First-principles data

crystal; functional; London penetration depth λL in the clean limit [nm]; intrinsic coherence length ξ0 [nm]; superconducting gap anisotropy on the Fermi surface [%]
L21 SnPd2Y; PBEsol; 69; 50; 54